DFT results

euclase (BeAlSiO₄(OH)), on the r2SCAN structure by AFQMC, under hydrostatic pressure (remark: in a supercell of 36 atoms, carried to the infinite crystal by the RPA) => incompressibility 156 GPa; vs experimental value: bulk modulus = 159 GPa (euclase, single crystal, isothermal, pressure derivative assumed 4, static compression)
Pd₅SiAs (P4/mmm) by r²SCAN => enthalpy of formation -0.41 eV/atom
SrZn₂AsN (Cmcm) by r2SCAN shifted to the HSE06 gap => calculated absorption onset relative to the band gap 0.16 eV, energy at which direct absorption first reaches 10 per micrometre 1.51 eV, absorption coefficient at 589 nm from direct transitions 30 per μm, ideal solar cell efficiency for a 0.5 μm thick absorber with direct absorption only 19.7 %
Ba₂MgSeO₆ (Fm3̄m), at 300 K by r²SCAN => cubic anharmonic force as a percentage of the harmonic force at classical thermal displacements 13, four-phonon percentage of the total scattering rate of heat-carrying phonons 7, percentage of lattice thermal conductivity from wave-like tunnelling 3
ZnMnTeO6 (P-31c) by HSE06 => calculated minimum direct band gap 3.84 eV, calculated band gap including spin-orbit coupling 3.81 eV
Pnma Ir2Si(010) on P63mc AlN(11-20) by r2SCAN+rVV10 => shortest nearest-neighbor distance across the interface 1.78 Å, interface dipole (ID) 1.13 eV
Y₂ZnO₄ (C2/m), N-on-O substitution, site 4i at 0.25 0 0.37 by r2SCAN with HSE06 band edges => acceptor ionization energy (0/1-) 1.73 eV, acceptor level (0/1-) below Ec 2.90 eV
CdZn₂Se₂Te (P3m1) by GGA-PBEsol => volume 26.0 Å³/atom
RbScVBr₆ (P3̄1c) by HSE06 => calculated minimum direct band gap 3.30 eV
MoCrB₃ (Cmcm) by r²SCAN => density of states at the Fermi level 0.34 per eV per atom
juangodoyite Na₂Cu(CO₃)₂ (P2₁/c) by r²SCAN => elastic modulus c46 0.8 GPa
Sr2YCu2AlO7 (Ima2) by r²SCAN => separation of the two highest valence bands in the VBM spin channel 0.00 eV
SrAg5Bi3 (P21/m) by r²SCAN => density ρ 9.18 g/cm^3, energy above the convex hull of competing phases 32 meV per atom, cohesive energy 2.76 eV/atom, density of states at the Fermi energy 0.29 per eV per atom
HfCo2Ag (P4/mmm), on the lattice of HfCo2Cu by r2SCAN+SOC => DOS near EF (about ±0.2 eV) 0.358 states/eV per atom, max. atomic spin moment ms 0.708 μB, maximum absolute m_orb over all atomic sites 0.029 μB
Nd3S2Br5 (Pnma) by r2SCAN+rVV10 shifted to the HSE06 gap => n∞ 2.21, ion-clamped dielectric constant 4.90, n(589 nm) 2.30, long-wavelength birefringence 0.064, birefringence at a wavelength of 589 nm 0.076, Abbe coefficient 19
Co₂Ge (dicobalt germanide) (Pnma) by r2SCAN+DMFT at 600 K with a fixed double counting => visible light transmittance of a 10 nm metal film (DMFT) 30 %, paramagnetic gap from the DMFT optics calculation 0.0 eV, ∫σ_DMFT(ω)dω/∫σ_band(ω)dω for ħω below 0.5 eV 93 %, DMFT absorption coefficient at 5000 nm 24.7 per μm, DMFT-calculated reflectivity R at λ = 5000 nm 82 %, solar-weighted absorptance of a smooth, flat surface from dynamical mean-field theory 43.6 %; vs experimental value: Co2Ge (hexagonal, P63/mmc): band gap = 0 eV (metallic, no gap)
Sr₄GeAs₄ (P4̄3n) by r2SCAN+rVV10 => formation energy relative to the convex hull 0.0 meV per atom, cohesive energy 3.87 eV/atom, density ρ 4.59 g/cm^3
SiTeS (P2₁/c) by r2SCAN+rVV10 => monolayer electron affinity χ 3.50 eV, layer thickness z_max − z_min from atomic coordinates 3.83 Å, bulk layer spacing d 6.82 Å, d_min (interlayer, atom to atom) 3.84 Å
Cu₂GaAlSe₂S₂ (C2), N-on-Se substitution, in the growth that favours it most by r2SCAN with HSE06 band edges (remark: further charges may be stable) => formation energy (EF = Eg/2) 1.75 eV
KNOF2 (Pnma), neutral N vacancy, N-rich by r²SCAN => unrelaxed defect formation energy 4.21 eV, net moment change 1 μB
Ni₂CuZn₃ (P4/mmm) by r²SCAN => spectral reflectance R(λ) at 450 nm 41 %, spectral reflectance R(λ) at 550 nm 59 %, spectral reflectance R(λ) at 633 nm 67 %, spectral reflectance R(λ) at 650 nm 69 %
BaLa₂SnO₆ (P4/mmm) by r²SCAN => enthalpy of formation -2.18 eV/atom
CsRb2CeCl6 (R3) by GGA-PBEsol (remark: without LO-TO splitting) => highest phonon wavenumber at q = 0 (without LO–TO splitting) 244 cm^-1
Ga₂Al₂P₃Sb (R3m) by GGA-PBEsol => volume 22.3 Å³/atom
molybdenite (moly disulfide) (P6₃/mmc), Cl-on-S substitution, in the growth that favours it most by r2SCAN+rVV10 with HSE06 band edges => defect formation energy of the +1 charge state for EF at the valence band edge 0.50 eV, defect formation energy of the 0 charge state for EF at the valence band edge 1.48 eV, defect formation energy of the -1 charge state for EF at the valence band edge 2.96 eV
MgRuO₄ (P2/c) by HSE06 => volume 10.6 Å³/atom
Zr₄Mo₂Ga₃C₃ (C2/c) by r²SCAN => density of states at the Fermi level 0.32 per eV per atom
Au₅Sn/InGaAs₂(001) metal-semiconductor junction by r²SCAN => γ_int 0.17 J/m^2
Hf₈C₄N₃ (C2/m) by r²SCAN (remark: metallic, and in good metals electrons carry most of the heat) => K/μ 1.40, longitudinal wave speed cL 5.98 km/s, shear wave velocity 3.62 km/s, vm 4.00 km/s, characteristic Debye temperature Θ 508 K, minimum lattice thermal conductivity 1.3 W/(m K)
C₆H₁₆F₄N₂Si (P2₁) by HSE06 => calculated band-gap energy 8.25 eV
Mg4Ir2InGe (P-6m2) by r²SCAN => electron occupation of the 5d subshell per iridium atom 8.5, centroid of the occupied Ir 5d PDOS (EF = 0) -2.51 eV, electron occupation of the 5s subshell per indium atom 1.4, centroid of the occupied In 5s PDOS (EF = 0) -6.18 eV, electron occupation of the 5p subshell per indium atom 2.8, centroid of the occupied In 5p PDOS (EF = 0) -3.10 eV
KRaLaWO₆ (F4̄3m) by r2SCAN shifted to the HSE06 gap => energy at which direct absorption first reaches 10 per micrometre 4.84 eV, absorption coefficient at 589 nm from direct transitions 0.00 per μm, ideal solar cell efficiency for a 0.5 μm thick absorber with direct absorption only 0.0 %